r2SCAN meta-GGA run on CaVO2 [R-3m, No. 166] (remark: not the ground state) finished: lowest optical phonon frequency at Γ (imaginary shown as negative) = 210.9 1/cm
r2SCAN meta-GGA run on V2PdC [P63/mmc, No. 194] finished: resistivity × MFP, worst axis = 14.3 ×10⁻¹⁶ Ω m²
r2SCAN0 run on Li2Ca2NdYF12 [P1] (remark: 4f levels left out) finished: computed direct band gap = 11.10 eV, computed band-gap energy (incl. SOC) = 11.07 eV
PET-MAD-S 1.6 (machine-learned potential) run on Ge7SSe2Te4 [Cm], neutral Ge-on-Te antisite (site 4 of 4), 42-atom cell, from the pure elements finished: formation energy E_f = 1.3 eV
r2SCAN meta-GGA run on Sm3MnAlS7 [P63, No. 173] finished: Curie-Weiss temperature Θ_CW (4f moments not included) = -391 K, lowest magnon velocity = 1.5 km/s
r2SCAN+rVV10 run on CaNi4Al8 [C2/m, No. 12] finished: mean density of states in a window of roughly ±0.4 eV centred on E_F = 0.315 states/eV per atom
r2SCAN meta-GGA run on La2Pd4Al3Sn [P-4m2, No. 115] finished: electric field gradient V_zz at La = 4.97 ×10²¹ V/m², η of the EFG at La = 0.35, La quadrupolar coupling constant C_Q (absolute value) = 24.8 MHz, highest zero-field quadrupole resonance frequency of the La nuclei = 5.24 MHz, electric field gradient V_zz at Sn = -8.31 ×10²¹ V/m², η of the EFG at Sn = 0.00
r2SCAN meta-GGA run on Co2Zr3B2N3 [I4/mmm] finished: formation energy = -1.2 eV atom⁻¹
r2SCAN meta-GGA run on SrLaAuO3 [Cmcm] finished: number of 2p electrons per oxygen atom in filled states = 5.0, centre of gravity of the occupied O 2p states with respect to the top of the valence band = -1.85 eV
HSE06 hybrid DFT run on zinc-blende GaP [F-43m], N on P's site next to S on P's site (remark: the host may rearrange around N_P–S_P(-1)) finished: (+1/-1) CTL above the VBM = 1.89 eV, (+1/-1) CTL below the CBM = 0.34 eV
r2SCAN+U run on Pb8MnFe2F24 [P21/c, No. 14] finished: depth of the other spin channel's band edge below the valence band maximum = 1.65 eV, width of the fully spin-polarized energy window above the CBM = 1.83 eV
r2SCAN meta-GGA run on Sc4ZrN4 [R-3m, No. 166] finished: rigidity modulus = 94 GPa, Young's modulus of elasticity = 236 GPa
r2SCAN+rVV10 with HSE06 band edges run on SrAu2S2 [I41/amd, No. 141], S self-interstitial (remark: further charges may be stable) finished: (0/-2) CTL above the VBM = 2.04 eV, (0/-2) CTL below the CBM = 0.39 eV
SOGGA run on Fe3As [Pm-3n, No. 223] finished: mean density of states in a window of roughly ±0.2 eV centred on E_F = 0.667 states/eV per atom, spin polarization near E_F = -32.79 %, Voigt–Reuss–Hill shear modulus = 93.14 GPa, VRH Young's modulus = 242.1 GPa, max. atomic spin moment m_s = 2.225 μB, ΔE (vs. Pm-3m phase) = -82.59 meV/atom
r2SCAN meta-GGA run on Y10RhAl3 [P63/mmc] finished: formation energy = -0.4 eV atom⁻¹
r2SCAN meta-GGA run on Ti5Mo3 [Pmm2] finished: mean density of states in a window of roughly ±0.4 eV centred on E_F = 1.344 states/eV per atom
r2SCAN meta-GGA run on Fe2Si3 [P-4c2, No. 116] finished: V/N = 12 Å^3/atom
r2SCAN+rVV10 run on a-Hf16.2Sc16.2Y4.4O63.2 (remark: a learned potential made the glass; this method failed its lab check; its conductivities tend to be low) finished: thermal conductivity (Allen-Feldman, 100 K) = 0.414 W/mK, thermal conductivity (Allen-Feldman, 150 K) = 0.596 W/mK, thermal conductivity (Allen-Feldman, 200 K) = 0.729 W/mK, thermal conductivity (Allen-Feldman, 250 K) = 0.823 W/mK, thermal conductivity (Allen-Feldman, 400 K) = 0.967 W/mK, thermal conductivity (Allen-Feldman, 500 K) = 1.01 W/mK
r2SCAN meta-GGA run on Sr2VN3 [Cmce, No. 64] finished: hydrostatic bulk modulus = 92.1 GPa
r2SCAN meta-GGA run on RhSbTe [P213, No. 198] finished: vibrational frequency with the highest IR intensity = 217 1/cm, integrated IR intensity (strongest peak) = 703 km/mol, total IR intensity = 922 km/mol, highest infrared-active longitudinal optical mode frequency = 236 1/cm
r2SCAN meta-GGA run on Sc3Ti3In2 [Pm, No. 6] finished: average Bader charge of Sc = 1.24 e, average Bader charge of Ti = 0.12 e, average Bader charge of In = -2.04 e
DFT (PBEsol) run on Cu2GaAlS4 [I-4] finished: formation energy = -0.7 eV atom⁻¹
r2SCAN meta-GGA run on Ba2Ag2Zn15 [R-3m, No. 166] finished: V/N = 18 Å^3/atom
r2SCAN+U run on MnCr2NbO8 [Cmmm] finished: bulk modulus K = 224 GPa